We ran HSE on CaLa₂HfAs₄ in P2/m and found that its computed band-gap energy (incl. SOC) is 0.00 eV.